C$_{14}$H$_{16}$O$_{5}$ (P$\bar{1}$) was studied in r²SCAN+rVV10, where its computed bandgap equals 3.23 eV.

Within HISS, AlSn2GeC3N (Pm) is found to have a computed bandgap of 3.04 eV.

Within PBEsol+DMFT, Ni$_{4}$Au$_{2}$Pt (Cmmm) is found to have a computed bandgap of 0.00 eV.

Au2AgCu2Sn (P-4m2) was studied in BEEF-vdW, where its computed bandgap equals 0.00 eV.

Within hybrid DFT (HSE06), Al$_{2}$Te$_{3}$ (Cc) is found to have a computed bandgap of 2.17 eV. In experiments on Al2Te3 (phase not stated), the band gap is 2.5 eV.

Bi2TiO5 (Cmcm) was studied in hybrid DFT (HSE06), where its computed bandgap equals 2.73 eV.

Ni$_{6}$PtCoSi$_{8}$ (Pm) (-1% biaxial strain in the (001) plane) was studied in DFT (LDA), where its computed bandgap equals 0.00 eV.

C$_{18}$H$_{18}$Cu$_{3}$N$_{18}$Na$_{2}$O$_{6}$ (P$\bar{1}$) was studied in hybrid DFT (HSE06), where its computed bandgap equals 2.15 eV.

D1a Ni$_{4}$W was studied in hybrid DFT (HSE06), where its computed bandgap equals 0.00 eV.

InLiTiZr (P4mm) was studied in PBEsol+DMFT, where its computed bandgap equals 0.00 eV.

Within hybrid DFT (HSE06), HgSb$_{4}$S$_{8}$ (C2/c) is found to have a computed bandgap of 1.73 eV. When it is measured, the band gap is 1.68 eV.

Within DFT (r2SCAN), Re$_{3}$WC$_{4}$ (P$\bar{6}$m2) is found to have a computed bandgap of 0.00 eV.

Within vdW-DF-C09, Tl$_{4}$Pt$_{3}$IrSr$_{2}$ (P$\bar{4}$m2) is found to have a computed bandgap of 0.00 eV.

Ir$_{3}$Fe$_{5}$ (Cmmm) was studied in DFT (r2SCAN), where its computed bandgap equals 0.00 eV.

Ir$_{4}$B (R$\bar{3}$m) (on the lattice of Pt4B) was studied in hybrid DFT (HSE06), where its computed bandgap equals 0.00 eV.

The (110) surface of AgBi3O4Br2 (Amm2) (5.9 Å film) was studied in vdW-DF2, where its computed bandgap equals 2.01 eV.

Mn$_{4}$CsAs$_{3}$ (P4/mmm) was studied in hybrid DFT (HSE06), where its computed bandgap equals 1.21 eV.

Within DFT-PBEsol, Cd2CoSn (P63/mmc) is found to have a computed bandgap of 0.00 eV.

Sn$_{2}$SiO$_{6}$ (Pnnm) was studied in r²SCAN+rVV10, where its computed bandgap equals 2.53 eV.

Within hybrid DFT (HSE06), C$_{7}$H$_{8}$ClCuN$_{3}$O$_{2}$ (P$\bar{1}$) is found to have a computed bandgap of 3.53 eV.

Ti$_{2}$ScNaO$_{6}$ (R3) was studied in DFT-PBEsol, where its computed bandgap equals 3.25 eV.

Sn$_{2}$CaBa$_{3}$O$_{9}$ (P$\bar{3}$m1) (-3% biaxial strain in the (10-10) plane, other dimensions held) was studied in DFT (r2SCAN), where its computed bandgap equals 0.00 eV.

Within rSCAN, BiNaSe$_{2}$ (R$\bar{3}$m) is found to have a computed bandgap of 1.42 eV.

InSiCN (P3m1) was studied in SCAN, where its computed bandgap equals 1.85 eV.

Within HSEsol+SOC, PdAu (P3m1) is found to have a computed bandgap of 0.00 eV.

ScHfPt2SnBi (P-4m2) was studied in hybrid DFT (HSE06), where its computed bandgap equals 0.93 eV.

BaAu2Zn2 (I4/mmm) was studied in HSE12s, where its computed bandgap equals 0.00 eV.

In$_2$GaAlP$_4$ (P3m1) (pressurized to 8 GPa) was studied in PBEsol+SOC, where its computed bandgap equals 0.87 eV. As measured, Al0.25Ga0.25In0.5P (alloy, F-43m) at ambient pressure has a band gap of 2.25 eV (disordered alloy, at direct-indirect crossover composition).

Au$_{3}$W (Pmmm) (on the lattice of WPt3) was studied in DFT (r2SCAN), where its computed bandgap equals 0.00 eV.

Within r²SCAN0, In$_{2}$SrO$_{4}$ (C2/m) is found to have a computed bandgap of 3.21 eV. As measured, In2SrO4 (tunnel structure, Pnma) has a band gap of 3.6 eV.

Within hybrid DFT (HSE06), SnSb4Te7 (P-3m1) is found to have a computed bandgap of 0.42 eV.

C$_{2}$N$_{2}$ (Pbca) (at 2 GPa) was studied in HSE06+D3, where its computed bandgap equals 5.77 eV.